DFT results

Crystal	Space group	Functional	Longest distance from As to its first shell of neighbours [Å]
Sn3As2SeS5	P1	GGA-PBEsol	2.455